DFT results

Compound & Space group & Functional & Result \\
\hline
Mg$_{2}$V$_{4}$O$_{9}$ & C2/c & r2SCAN+U & EFG tensor eigenvalue V$_{zz}$ for Mg 0.51 ×10²¹ V/m²; magnesium electric field gradient (EFG) asymmetry parameter 0.94; magnitude of C$_{Q}$(Mg) 2.44 MHz; highest nuclear quadrupole resonance frequency of magnesium 0.652 MHz \\
TlCaF$_{5}$ & C2/c & r2SCAN & EFG tensor eigenvalue V$_{zz}$ for Tl -24.0 ×10²¹ V/m²; thallium electric field gradient (EFG) asymmetry parameter 0.63; EFG tensor eigenvalue V$_{zz}$ for Ca 3.44 ×10²¹ V/m²; calcium electric field gradient (EFG) asymmetry parameter 0.97; magnitude of C$_{Q}$(Ca) 3.39 MHz; highest nuclear quadrupole resonance frequency of calcium 0.654 MHz \\